DFT results

B2 YZn in No. 221 by DFT (PBEsol) → volume of the conventional unit cell 43.56 Å³, number of formula units Z 1, volume per atom 21.78 Å³
La₃IrCuNiAl₃ in No. 189 by SOGGA → conventional cell volume (18 atoms) 358.1 Å³
KBa₂O in No. 67 by DFT (PBE) → unit cell volume (16 atoms) 878.6 Å³
Ti3MoC3N in R3m by DFT (r2SCAN) → conventional cell volume (hexagonal axes, 24 atoms) 239.9 Å³
RuIr in No. 164 by DFT-LDA → cell volume (Z = 2) 53.93 Å³, volume per atom 13.48 Å³
Ag₃Cu₇ in No. 99 by DFT (PBEsol) → cell volume 129.6 Å³, number of formula units Z 1
Mg3YZn4 in P4/mmm by OFR2 → unit cell volume (Z = 1) 145.6 Å³
Sc₆Ir₅Zn in No. 71 by DFT (r2SCAN) → volume of the conventional unit cell (24 atoms) 403.2 Å³, volume per atom 16.80 Å³
orthorhombic MnAl₆ by PET-OMAD-S (machine-learned potential) → cell volume V (Z = 4) 419.7 Å³
Ta2Nb4As3N3 in Cm by DFT (r2SCAN) → unit cell volume 339.3 Å³, number of formula units Z 2, volume per atom 14.14 Å³
LiAsO₂ in No. 99 by MACE-MPA-0+D3(BJ) (machine-learned potential) (remark: doubtful: it relaxed to a cell whose proportions differ from the given one's by over 8%) → volume of the unit cell (4 atoms) 53.39 Å³
B4 MgS by PET-OMat-S (machine-learned potential) → cell volume V 92.31 Å³, number of atoms in the cell 4
EuAuZn₂Ge in No. 42 by hybrid DFT (HSE06) → volume of the conventional unit cell (20 atoms) 411.5 Å³
PrCo₂Si₂ in No. 139 by SevenNet-0 (machine-learned potential) → conventional cell volume (Z = 2) 157.7 Å³, volume per atom 15.77 Å³
LiAlS₂ in No. 122 by DFT (PBEsol) → cell volume (Z = 4) 315.7 Å³
Zr₅In₂Si₂ in No. 64 by DFT (r2SCAN) → unit cell volume 751.7 Å³, number of formula units Z 4, volume per atom 20.88 Å³
Al₂TeSe in No. 8 by PET-OMat-S+D3(BJ) (machine-learned potential) → volume of the conventional unit cell 663.4 Å³, number of formula units Z 6
zinc-blende ZnTe by RPBE → unit-cell volume (8 atoms) 246.2 Å³
Ti₁₀MnSb₅ in No. 97 by DFT (r2SCAN) → unit cell volume 579.5 Å³, number of atoms in the cell 32
Ga₃AlBAs₅ in No. 44 by GFN1-xTB (tight binding) → unit cell volume 422.8 Å³, number of atoms in the cell 20
hexagonal WC in No. 187 by hybrid DFT (HSE06) → volume of the conventional unit cell 20.57 Å³, number of atoms in the cell 2
Mg₄Pt₂PdZn in No. 12 by PET-MAD-S 1.6 (machine-learned potential) → volume of the unit cell (16 atoms) 253.2 Å³, volume per atom 15.83 Å³
NaLi2Cl3 in P42/mnm by DFT (r2SCAN) → conventional cell volume 574.3 Å³, number of atoms in the cell 24
gamma-GaSe in R3m by r2SCAN+rVV10 → cell volume (hexagonal axes, Z = 6) 294.9 Å³